DFT results

| formula | space group | case | functional | remark | result |
|---|---|---|---|---|---|
| ordered Ba$_{0.5}$Ca$_{0.5}$ | #227 | on the lattice of BaSr | DFT (LDA) | doubtful | mean carrier speed at the Fermi energy 1.760 10⁵ m/s |
| In$_2$SnPb | #119 | +2% uniaxial strain along [010] | r2SCAN+rVV10 | doubtful | mean carrier speed at the Fermi energy 10.15 10⁵ m/s; energy relative to the unstrained structure 0.814 meV per atom |
| CaLuGaSi | Amm2 | - | mBEEF | doubtful | mean carrier speed at the Fermi energy 3.100 10⁵ m/s |
| BaSbAs | #156 | - | WC | doubtful | mean carrier speed at the Fermi energy 6.197 10⁵ m/s |